| crystal | space group | system | theory | remark | result |
|---|---|---|---|---|---|
| EuMnOsP2 | I-4m2 | - | DFT-r2SCAN | - | Fermi-level DOS including spin-orbit effects 0.58 per eV per atom |
| ScPd2AgGa2 (11-20) surface | P-3m1 | 8.8 Å thick | OFR2 | doubtful: it includes the strain energy of another functional's geometry | E_surf 1.38 J m⁻² |
| ordered Cd0.5Zn0.5S | P-4m2 | point defect H_i | r2SCAN with HSE06 band edges | - | trap level Et − Ev (1+/1-) 2.04 eV; trap depth Ec − Et (1+/1-) 0.50 eV |
| CoP2 | P2_1/c | - | r2SCAN + spin-orbit coupling | The undoped crystal's own electrons and holes change the coefficient by 10 μV/K or more up to 10¹⁹ per cm³ at 600 K and up to 10²⁰ at 900 K, and the second set's often at heavier doping and lower temperature too. Those values hang on the gap, and on giving electrons and holes the same relaxation time. r2SCAN usually makes a gap too narrow. HSE06 gives these bands a gap of 0.77 eV | Seebeck coefficient S (undoped, DOS scattering, 300 K) 897 uV/K; Seebeck coefficient S (undoped, DOS scattering, 600 K) 423 uV/K; Seebeck coefficient S (undoped, DOS scattering, 900 K) 247 uV/K |
| Ba3InB9O18 | P6_3/m | mobile electrons | r2SCAN + spin-orbit coupling | - | thermoelectric power (TEP) at 900 K with doping of 1e+18 per cubic centimetre -563 uV/K; thermoelectric power (TEP) at 900 K with doping of 1e+19 per cubic centimetre -366 uV/K; thermoelectric power (TEP) at 900 K with doping of 1e+20 per cubic centimetre -175 uV/K |
| CaZnF4 (001) [I4_1/a] with an Ar (100) [Fm-3m] overlayer | - | - | r2SCAN+rVV10 | - | ideal work of separation 0.0867 J m⁻²; shortest interatomic distance across the interface 3.64 Å; interface dipole Δ -0.0216 eV |
| Sr3Cu2O5 (112) surface | Immm | terminated by O over Cu, from the bulk band edges | DFT-HSE06 | - | E_vac − E_VBM 5.89 eV |
| CuAu5Al4 | Immm | - | DFT-r2SCAN | - | small-sphere absorption in water over the 400–700 nm range 16 μm²/μm³; small-sphere absorption in water over the 700–1350 nm range 3.8 μm²/μm³ |
| MgTaRh2 | P4/mmm | - | PET-OMat-S (machine-learned potential) | - | min. optical phonon freq. at Γ (imag. as negative) 99.13 cm⁻¹ |
| Ca2MnRh4Sb3 | P-4m2 | - | DFT-r2SCAN | - | ρλ figure of merit along the worst transport axis 85.1 ×10⁻¹⁶ Ω m² |
| amorphous Ti63W23B14 | - | - | DFT-r2SCAN | a learned potential made the glass; some cells are partly ordered; not converged | Seebeck coefficient at 300 K 2.5 uV/K |
| YCuGaSi | Cmcm | - | DFT-r2SCAN | - | net magnetic moment μ 0.00 μB per atom |